{"compound": "Y8IrZn2", "space_group": "C2/m", "method": "r²SCAN", "net spin moment (with spin-orbit coupling) [μB per formula unit]": 0.34}